| crystal | method | hydrostatic piezoelectric strain constant [pC/N] | lowest principal piezoelectric d coefficient (E ∥ polar axis) [pC/N] | maximum shear piezoelectric coefficient [pC/N] | highest piezoelectric coupling k² for thickness-shear vibration [%] | clamped-film sensing figure of merit [GV/m] |
|---|---|---|---|---|---|---|
| wurtzite MgTe | r²SCAN | 0.0 | -3.1 | 9.1 | 2.0 | 3.1 |